Calculated properties

DFT-r2SCAN predicts that Co2AgSn4 in R-3m (remark: metallic, and in good metals electrons carry most of the heat) has a bulk over shear modulus of 2.24, a longitudinal sound speed of 4.25 km/s, a transverse sound speed of 2.25 km/s, a mean sound speed of 2.51 km/s, a Debye temperature of 277 K and a minimum lattice thermal conductivity of 0.67 W/(m K).
DFT-r2SCAN predicts that NiCr2S4 in C2/m has a bulk over shear modulus of 1.49, a longitudinal sound speed of 5.99 km/s, a transverse sound speed of 3.57 km/s, a mean sound speed of 3.95 km/s, a Debye temperature of 466 K and a minimum lattice thermal conductivity of 1.1 W/(m K).